Compound & Symmetry & System & Functional & Remark & Result \\
\hline
monoclinic GeV2F12 & P21, #4 & - & r2SCAN+U+rVV10 & - & K0 26 GPa \\
Re3As7 & Im-3m & - & r²SCAN & - & DOS at EF 0.58 per eV per atom \\
tetragonal tritin tetroxide & P42/mbc, #135 & O monovacancy, 8g site at (0.33, 0.83, 0.25) & DD-RSH-CAM & further charges may be stable & (2+/+) level relative to the valence band maximum 0.91 eV; (2+/+) level's depth below the conduction band minimum 1.99 eV; (+/0) level relative to the valence band maximum 1.05 eV; (+/0) level's depth below the conduction band minimum 1.86 eV; (0/−) level relative to the valence band maximum 2.35 eV; (0/−) level's depth below the conduction band minimum 0.56 eV \\
monoclinic C5H5ClNO4Re & P21/c, #14 & - & r2SCAN+rVV10 & - & principal component of the electric field gradient at the nitrogen site 2.66 ×10²¹ V/m²; EFG asymmetry parameter η at the N site 0.14; N NQCC (absolute value) 1.32 MHz; highest-frequency N NQR line 1.03 MHz; principal component of the electric field gradient at the rhenium site 4.00 ×10²¹ V/m²; EFG asymmetry parameter η at the Re site 0.70 \\
barbosalite (Fe3P2O10H2) & - & - & r2SCAN+U & - & mean Bader effective charge QB of Fe 1.87 e; mean Bader effective charge QB of H 0.63 e; mean Bader effective charge QB of P 3.90 e; mean Bader effective charge QB of O -1.47 e \\
orthorhombic Pt8La2As & Amm2, #38 & - & r²SCAN & - & principal component of the electric field gradient at the lanthanum site 6.00 ×10²¹ V/m²; EFG asymmetry parameter η at the La site 0.85; La NQCC (absolute value) 29.9 MHz; highest-frequency La NQR line 5.91 MHz; principal component of the electric field gradient at the arsenic site 5.97 ×10²¹ V/m²; EFG asymmetry parameter η at the As site 0.07 \\
orthorhombic Cu2Ba3Li2KPo2Te6 & Cmm2, #35 & wavelength: 633, thickness: 10 & r²SCAN & - & CIELAB a* 18; b* (yellowness/blueness) -9; CIELAB chroma 20; fraction of incident solar radiation absorbed by a flat surface 52 %; luminous transmittance in daylight (10 nm film) 82 %; energy width of the hyperbolic regime 1.62 eV \\
hexagonal Sc2SbBi & P63/mmc, #194 & - & HSE06 & - & mean atomic volume 26.3 Å³/atom \\
monoclinic Ti5HfC6 & C2/m, #12 & - & r²SCAN & - & mean Bader atomic volume of hafnium 10.5 Å^3; mean Bader atomic volume of titanium 7.9 Å^3; mean Bader atomic volume of carbon 12.8 Å^3 \\
olivine-type MgLiAsO4 & - & - & r²SCAN & - & nearest-neighbour As–O distance 1.67 Å; nearest-neighbour Mg–O distance 2.05 Å; nearest-neighbour Li–O distance 2.10 Å \\
Rb2NaP & P63/mmc & -1.5% biaxial strain in the (0001) plane & rSCAN & - & strain energy 1.983 meV/atom; half-trace of the in-plane stress tensor (compression negative) -0.556 GPa \\
orthorhombic CsAsH2 & Pmmn, #59 & - & r2SCAN+rVV10 & - & mean atomic volume 27.2 Å³/atom \\
rhombohedral SbInS3 & R3c, #161 & - & HSE12s & - & theoretical minimum vertical band gap 1.881 eV \\
TiTaNi & Fddd & - & r²SCAN & - & theoretical energy band gap 0.00 eV \\
VCrB4 & I-4m2 & - & r²SCAN & - & (ρλ)_max (worst transport axis) 80.8 ×10⁻¹⁶ Ω m² \\
amorphous La53Ti35Y12 oxide & - & - & r2SCAN+rVV10 & a learned potential made the glass; this method failed its lab check; its conductivities tend to be low & Allen-Feldman thermal conductivity at 100 K 0.405 W m-1 K-1; Allen-Feldman thermal conductivity at 150 K 0.548 W m-1 K-1; Allen-Feldman thermal conductivity at 200 K 0.651 W m-1 K-1; Allen-Feldman thermal conductivity at 250 K 0.723 W m-1 K-1; Allen-Feldman thermal conductivity at 400 K 0.835 W m-1 K-1; Allen-Feldman thermal conductivity at 500 K 0.869 W m-1 K-1 \\